PBE run on ThGeH [P-6m2, no. 187] finished: unit-cell volume (Z = 1) = 58.59 Å³, volume per atom = 19.53 Å³
PBE run on LaScGe [I4/mmm, no. 139] finished: unit-cell volume (Z = 4) = 316.0 Å³
r²SCANh run on Be15SnSe8S8 [Fmm2] finished: unit-cell volume (Z = 4) = 2122 Å³
r2SCAN run on Ni9RuCu2 [P-3m1, no. 164] finished: unit-cell volume (12 atoms) = 131.8 Å³, volume per atom = 10.98 Å³
PBE+D3(BJ) run on FeCoO4 [P2/m, no. 10] finished: unit-cell volume = 62.15 Å³, number of formula units Z = 1, volume per atom = 10.36 Å³
PBEsol run on Ca3Ga2Sb4 [C2/c, no. 15] finished: unit-cell volume = 1035 Å³, number of atoms in the cell = 36
r²SCAN+rVV10 run on C4H6CdN8S2 [P21/c, no. 14] finished: unit-cell volume (Z = 2) = 462.4 Å³
optB86b-vdW run on C15 CaIr2 [Fd-3m, no. 227] finished: unit-cell volume (Z = 8) = 428.3 Å³, volume per atom = 17.84 Å³
r²SCAN+D4 run on MoBrCl3 [C2/m, no. 12] finished: unit-cell volume (20 atoms) = 494.6 Å³
PBEsol run on TiNbRh5Cu2Al5 [P4mm, no. 99] finished: unit-cell volume = 189.6 Å³, number of formula units Z = 1
r2SCAN run on La2BC [C2/m, no. 12] finished: unit-cell volume (16 atoms) = 388.0 Å³
PET-OMat-S (machine-learned potential) run on CsCl-type RuTi finished: unit-cell volume (2 atoms) = 29.24 Å³
r²SCAN+rVV10 run on Mg3(BO3)(OH)2F [Pm] finished: unit-cell volume (24 atoms) = 214.6 Å³, volume per atom = 8.940 Å³
r2SCAN run on CsKHfO3 [I4mm, no. 107] finished: unit-cell volume = 227.6 Å³, number of formula units Z = 2, volume per atom = 18.97 Å³
r2SCAN run on Sc2Rh3Ge5 [Cmc21] finished: unit-cell volume (40 atoms) = 657.6 Å³
LDA run on MoGe2 [C2/m, no. 12] finished: unit-cell volume = 186.2 Å³, number of atoms in the cell = 12